Calculations on Ba6La2Fe4O15 (Cc) with r2SCAN+U yield a NN Fe–O separation of 1.85 Å, a NN La–O separation of 2.38 Å and a NN Ba–O separation of 2.56 Å.
Calculations on electrons in AuIn5S8 (F-43m) with r2SCAN with spin–orbit coupling (remark: The undoped crystal's own electrons and holes change the coefficient by 10 μV/K or more up to 10¹⁸ per cm³ at 300 K, up to 10¹⁹ at 600 K and up to 10¹⁹ at 900 K, and the second set's often at heavier doping and lower temperature too. Those values hang on the gap, and on giving electrons and holes the same relaxation time. r2SCAN usually makes a gap too narrow. HSE06 gives these bands a gap of 0.56 eV) yield a maximum PF/τ at 300 K with a Seebeck coefficient of at least 100 μV/K in magnitude of 1.1 ×10¹⁰ W/(m K² s).
With r²SCAN, we obtain for orthorhombic CuW5 (Cmmm, No. 65) a volumetric mass density of 17.61 g/cm3, a mean NN distance of 2.696 Å, an a-axis length of 4.502 Å, a cell parameter along the b axis of 9.147 Å, a length of lattice vector c of 4.501 Å and a mean bond length between the Cu site and its 14 nearest neighbours of 2.899 Å.
With r²SCAN, we obtain for cubic GaY2Zn (Fm-3m, No. 225) a B0 of 69 GPa.
Calculations on electrons as charge carriers in monoclinic BaN3W (C2/m, No. 12) with HSE06 with spin–orbit coupling yield a thermoelectric power at 600 K and a carrier density of 1e+18 cm⁻³ of -753 μV/K, a thermoelectric power at 600 K and a carrier density of 1e+19 cm⁻³ of -554 μV/K, a thermoelectric power at 600 K and a carrier density of 1e+20 cm⁻³ of -356 μV/K and a thermoelectric power at 600 K and a carrier density of 1e+21 cm⁻³ of -159 μV/K.
With HSE06, we obtain for Ag on Si's site in amorphous Hf2Si2O5N2 (mean over sites) (remark: this method failed its lab check in oxides; a learned potential made the glass; only 1 of 6 sites gave a value) an Anderson effective correlation energy U for the -2 charge state of 0.62 eV.
With r²SCAN, we obtain for orthorhombic RhRu3Ti4 (Pmmm, No. 47) a modulus of rigidity (G) of 105 GPa, an E of 272 GPa, a ν of 0.30, a volumetric mass density of 8.57 g/cm3, an inverse volume compressibility of 225 GPa and a universal anisotropy index A^U of 0.24.
With r²SCAN, we obtain for Ni6InAs (P4/mmm) a volume per atom of 11.8 Å³/atom.